GaAlSe2 in I4/mcm | r2SCAN shifted to the HSE06 gap | zero-frequency electronic refractive index 2.96 | high-frequency dielectric constant 8.77 | refractive index at a wavelength of 589 nm 3.44 | Δn(λ → ∞) 0.100 | Δn(589 nm) 0.192 | photon energy hν at the 1 per micron onset of direct absorption 1.69 eV
BiInO₃ (bismuth indate) in #15 | r²SCAN | ΔE_hull 30 meV atom⁻¹ | crystal binding energy relative to isolated atoms 4.18 eV/atom | mass density 8.43 g/cm³ | ΔHf (incl. SOC) -1.453 eV/atom
NaTmSe₂O₈ in #2 | r²SCAN | K/G 2.07 | longitudinal sound velocity 4.79 km s⁻¹ | transverse speed of sound 2.60 km s⁻¹ | vm 2.90 km s⁻¹ | Debye temperature 367 K | κL,min 1.0 W/(m·K)
Bi2HgNpO8 in Cmmm, 237Np Mössbauer spectrum | r²SCAN | Np isomer shift relative to NpAl₂ -80 mm/s
Bi₁₂SnGa₄Zn₆Cs₄ in #217 | HSE | calculated smallest direct band-gap energy Eg,dir 0.62 eV
Al₄Ag₆Sr in #187 | r²SCAN | bulk modulus 80 GPa
IrAsS in #29 | r²SCAN | shear modulus of elasticity 123 GPa | Young's modulus 300 GPa
scandium monosilicide on top of gallium arsenide (110) | r2SCAN with HSE06 band edges (remark: this method failed a lab check: a barrier's change between two contacts on one III–V crystal; this method failed a lab check: a barrier's change between two nitrides or other such compounds on Si or Ge) | φBn 0.483 eV | φBp 0.743 eV
Zr2Ni5Rh in Pbam | r²SCAN | local magnetic moment on Rh 0.05 μB
YScO₃ (yttrium scandate) in #185, vacancy on the yttrium sublattice, Wyckoff position 4b at (1/3, 2/3, 0.04), growth conditions that minimize the defect formation energy | r2SCAN with HSE06 band edges | energy of defect formation with the Fermi level at the gap centre 3.74 eV
ordered Ti₁.₅Hf₀.₅AlC in #156 | r²SCAN | lowest optical phonon frequency at Γ (imaginary shown as negative) 82.07 cm^-1
CuPt₂Fe in #166 | r²SCAN | enthalpy of formation -0.2 eV/atom